Computed values

When Ga3NiRu2Zr3 (#189) is calculated with DFT-r2SCAN, the reflectance trough wavelength is 560 nm and the R at the reflectance dip is 50 %.